DFT results

* silver copper sulfide (Pnma), substitutional nitrogen impurity at the sulfur site: r2SCAN with HSE06 band edges charge-state transition level (0/1-) referenced to the VBM 0.03 eV, charge-state transition level (0/1-) under the CBM 1.19 eV
* IrPS (P2_13), phosphorus vacancy: HSE06 charge-state transition level (1+/0) referenced to the VBM 1.18 eV, charge-state transition level (1+/0) under the CBM 1.54 eV, charge-state transition level (0/1-) referenced to the VBM 1.62 eV, charge-state transition level (0/1-) under the CBM 1.09 eV, charge-state transition level (1-/2-) referenced to the VBM 2.03 eV, charge-state transition level (1-/2-) under the CBM 0.68 eV
* β-tin monosulfide (Cmcm), substitutional fluorine impurity at the sulfur site: HSE06 (remark: By its imaginary polar vibration the perfect crystal would distort at 0 K, and these numbers are for the undistorted form) charge-state transition level (1+/0) referenced to the VBM 0.56 eV, charge-state transition level (1+/0) under the CBM 0.00 eV
* C8H8Cu2N8 (P21/c), O on N's site, site 4e at 0.06 0.2 0.72: HSE06 charge-state transition level (1+/0) referenced to the VBM 2.50 eV, charge-state transition level (1+/0) under the CBM 1.59 eV
* Al3InN4 (Cm), substitutional manganese impurity at the indium site: HSE06 charge-state transition level (2+/1+) referenced to the VBM 0.31 eV, charge-state transition level (2+/1+) under the CBM 3.19 eV, charge-state transition level (1+/0) referenced to the VBM 1.03 eV, charge-state transition level (1+/0) under the CBM 2.47 eV, charge-state transition level (0/1-) referenced to the VBM 2.09 eV, charge-state transition level (0/1-) under the CBM 1.41 eV
* Cu2S2Se2SiZn (C2), substitutional fluorine impurity at the selenium site: r2SCAN with HSE06 band edges charge-state transition level (1+/1-) referenced to the VBM 1.63 eV, charge-state transition level (1+/1-) under the CBM 0.43 eV
* BaMgO2 (Cmcm), substitutional neodymium impurity at the barium site: r2SCAN with HSE06 band edges (remark: further charges may be stable; 4f levels left out) charge-state transition level (1+/0) referenced to the VBM 4.24 eV
* silicon, aluminum–nickel complex (Al(Si)–Ni(i)): r²SCAN (remark: at or just beyond a band edge in HSE06) charge-state transition level (1+/0) referenced to the VBM -0.03 eV
* amorphous TiO2, interstitial H, mean over sites: HSE06 (remark: this method failed its lab check; a learned potential made the glass; the carrier often lies away from the defect) charge-state transition level (1+/0) referenced to the VBM 3.57 eV, charge-state transition level (1+/0) under the CBM 0.67 eV
* MgZnTe2 (I-42d), Zn on Te's site: HSE06 charge-state transition level (2+/1+) referenced to the VBM 1.16 eV, charge-state transition level (2+/1+) under the CBM 1.63 eV, charge-state transition level (1+/0) referenced to the VBM 1.27 eV, charge-state transition level (1+/0) under the CBM 1.52 eV, charge-state transition level (0/1-) referenced to the VBM 2.11 eV, charge-state transition level (0/1-) under the CBM 0.68 eV
* Cu6NbTe8V (P-42m), substitutional fluorine impurity at the tellurium site, Wyck. 4n, x/a = 0.25, y/b = 0.25, z/c = 0.37: HSE06 charge-state transition level (0/1-) referenced to the VBM 0.57 eV, charge-state transition level (0/1-) under the CBM 0.78 eV
* BCl2O3RbZn2 (R32), oxygen vacancy: DD-RSH-CAM (remark: further charges may be stable) charge-state transition level (2+/0) referenced to the VBM 4.63 eV, charge-state transition level (2+/0) under the CBM 4.08 eV